Simulation summary

crystal, symmetry, theory, result, observed
CaCoGe, P4/nmm, r2SCAN, modulus of rigidity 44 GPa; Young's modulus 108 GPa, -
Co(C10H8N2)(C2O4), "C2, no. 5", r2SCAN+rVV10, modulus of rigidity 9.2 GPa; Young's modulus 24.6 GPa; Poisson ratio 0.34; density ρ 1.54 g/cm^3; hydrostatic bulk modulus 19.9 GPa; A_U 21, -
Bi24Ta2O41, "P222, no. 16", r2SCAN, modulus of rigidity 29 GPa; Young's modulus 73 GPa, -
Li5TaO5, "C2/c, no. 15", r2SCAN, modulus of rigidity 47.6 GPa; Young's modulus 120 GPa; Poisson ratio 0.26; density ρ 4.34 g/cm^3; hydrostatic bulk modulus 81.7 GPa; A_U 0.74, -
Ca2Rh2Sb, "C2/c, no. 15", r2SCAN, modulus of rigidity 33.6 GPa; Young's modulus 88.4 GPa; Poisson ratio 0.31; density ρ 6.18 g/cm^3; hydrostatic bulk modulus 77.7 GPa; A_U 0.44, -
Y3Co4B4C3, "I4/mmm, no. 139", r2SCAN, modulus of rigidity 89.1 GPa; Young's modulus 228 GPa; Poisson ratio 0.28; density ρ 6.00 g/cm^3; hydrostatic bulk modulus 171 GPa; A_U 0.42, -
AgMoSbO6, "P-31c, no. 163", r2SCAN, modulus of rigidity 23.3 GPa; Young's modulus 63.8 GPa; Poisson ratio 0.37; density ρ 5.87 g/cm^3; hydrostatic bulk modulus 59.1 GPa; A_U 3.2, -
ZrCoSn, P-62m, r2SCAN, modulus of rigidity 78 GPa; Young's modulus 197 GPa, -
W7Cr, "R-3m, no. 166", r2SCAN, modulus of rigidity 154 GPa; Young's modulus 396 GPa, -
MnCoGa, I-4m2, r2SCAN, modulus of rigidity 39 GPa; Young's modulus 105 GPa, -
LiAg3Ru2O6, "C2/m, no. 12", r2SCAN, modulus of rigidity 36.3 GPa; Young's modulus 99.1 GPa; Poisson ratio 0.36; density ρ 7.10 g/cm^3; hydrostatic bulk modulus 114 GPa; A_U 4.6, -
C1b MnCoSb, -, r2SCAN, modulus of rigidity 61 GPa; Young's modulus 153 GPa, -
Sc4AlN2S, "P-6m2, no. 187", r2SCAN, modulus of rigidity 93.0 GPa; Young's modulus 224 GPa; Poisson ratio 0.21; density ρ 3.62 g/cm^3; hydrostatic bulk modulus 127 GPa; A_U 0.00, -
RhPt3Zn, "Cmcm, no. 63", r2SCAN, modulus of rigidity 81.9 GPa; Young's modulus 221 GPa; Poisson ratio 0.35; density ρ 17.2 g/cm^3; hydrostatic bulk modulus 240 GPa; A_U 0.60, -
ordered Hf0.5Zr0.5, "Pmma, no. 51", r2SCAN, modulus of rigidity 52 GPa; Young's modulus 132 GPa, -
Sc6Se2S3, "C2/m, no. 12", r2SCAN+rVV10, modulus of rigidity 46 GPa; Young's modulus 117 GPa, -
Mn3TiO8, "P6_3mc, no. 186", r2SCAN+U, modulus of rigidity 82.5 GPa; Young's modulus 209 GPa; Poisson ratio 0.27; density ρ 4.52 g/cm^3; hydrostatic bulk modulus 147 GPa; A_U 0.24, -
wurtzite-derived Mg2SbN3, Cmc21, r2SCAN, modulus of rigidity 65 GPa; Young's modulus 165 GPa, -
LaTa2Ir2, "I4/mmm, no. 139", r2SCAN, modulus of rigidity 59.3 GPa; Young's modulus 158 GPa; Poisson ratio 0.33; density ρ 13.8 g/cm^3; hydrostatic bulk modulus 158 GPa; A_U 0.14, -
TiV2Te6, P-1, r2SCAN+rVV10, modulus of rigidity 15.3 GPa; Young's modulus 39.4 GPa; Poisson ratio 0.28; density ρ 6.23 g/cm^3; hydrostatic bulk modulus 27.3 GPa; A_U 1.5, -
Sc5S7, "C2/m, no. 12", r2SCAN, modulus of rigidity 47.3 GPa; Young's modulus 121 GPa; Poisson ratio 0.28; density ρ 3.22 g/cm^3; hydrostatic bulk modulus 89.9 GPa; A_U 0.63, -
β-Ba3Y(BO3)3, -, r2SCAN, modulus of rigidity 37.9 GPa; Young's modulus 97.5 GPa; Poisson ratio 0.29; density ρ 4.88 g/cm^3; hydrostatic bulk modulus 75.8 GPa; A_U 0.33, -
TmPtGe2, "Immm, no. 71", r2SCAN, modulus of rigidity 53 GPa; Young's modulus 140 GPa, -
Ag2P3, C2/m, r2SCAN, modulus of rigidity 20.9 GPa; Young's modulus 57.4 GPa; Poisson ratio 0.37; density ρ 5.24 g/cm^3; hydrostatic bulk modulus 70.8 GPa; A_U 7.0, Ag2P3 (phase not stated): density 4.63 g/cm³ (293 K)